First-principles data

compound & space group & method & net moment m per formula unit [μ_B] \\
\hline
tetragonal SrCaSb & I4/mmm & r²SCAN & 0.00 \\